{"compound": "K2AsH", "space_group": "Cmcm", "method": "r2SCAN+rVV10 shifted to the HSE06 gap", "refractive index n_a at 589 nm": 2.51, "refractive index at 589 nm for light polarized along b": 1.94, "refractive index along the c axis at 589 nm": 2.51}
{"compound": "TiSnGeO6", "space_group": "P-31c", "method": "r2SCAN shifted to the HSE06 gap", "n(E ⊥ c) at 589 nm": 2.20, "refractive index along the c axis at 589 nm": 2.09}
{"compound": "low-temperature orthorhombic La2NiO4", "method": "r2SCAN+U shifted to the HSE06 gap", "refractive index n_a at 589 nm": 2.15, "refractive index at 589 nm for light polarized along b": 2.23, "refractive index along the c axis at 589 nm": 2.18}
{"compound": "ludwigite-type Ni2CoO2(BO3)", "method": "r2SCAN+U shifted to the HSE06 gap", "refractive index n_a at 589 nm": 2.26, "refractive index at 589 nm for light polarized along b": 2.14, "refractive index along the c axis at 589 nm": 2.29}
{"compound": "Ag2PdGaF6", "space_group": "P-1", "method": "r2SCAN shifted to the HSE06 gap", "real part of the refractive index at 589 nm with the electric field 38° off the b axis": 1.83, "refractive index for 589 nm light polarised at an angle of 37° to the a-axis": 1.88, "refractive index at 11° from [001] at a wavelength of 589 nm": 2.20}
{"compound": "RbTl2Ga3F12", "space_group": "R-3m", "method": "r2SCAN shifted to the HSE06 gap", "n(E ⊥ c) at 589 nm": 1.59, "refractive index along the c axis at 589 nm": 1.61}
{"compound": "BiInS2", "space_group": "P3m1", "method": "r2SCAN+rVV10 shifted to the HSE06 gap", "n(E ⊥ c) at 589 nm": 4.27, "refractive index along the c axis at 589 nm": 4.11}
{"compound": "CsBi4F13", "space_group": "I-4", "method": "r2SCAN shifted to the HSE06 gap", "n(E ⊥ c) at 589 nm": 1.76, "refractive index along the c axis at 589 nm": 1.75}
{"compound": "KFe2(HSeO3)(SeO3)3", "space_group": "P2", "method": "r2SCAN+U shifted to the HSE06 gap", "refractive index for 589 nm light polarised at an angle of 29° to the a-axis": 1.88, "refractive index at 21° from [001] at a wavelength of 589 nm": 1.99, "refractive index at 589 nm for light polarized along b": 2.03}
{"compound": "Ba3Zr2S7", "space_group": "Cmmm", "method": "r2SCAN+rVV10 shifted to the HSE06 gap", "refractive index n_a at 589 nm": 3.23, "refractive index at 589 nm for light polarized along b": 3.21, "refractive index along the c axis at 589 nm": 3.27}
{"compound": "Ag2HgI3Br", "space_group": "Cm", "method": "r2SCAN+rVV10 shifted to the HSE06 gap", "refractive index for 589 nm light polarised at an angle of 33° to the a-axis": 2.37, "refractive index at 32° from [001] at a wavelength of 589 nm": 2.51, "refractive index at 589 nm for light polarized along b": 2.63}
{"compound": "BaAs", "space_group": "Immm", "method": "r2SCAN+rVV10 shifted to the HSE06 gap", "refractive index n_a at 589 nm": 2.70, "refractive index at 589 nm for light polarized along b": 3.34, "refractive index along the c axis at 589 nm": 2.99}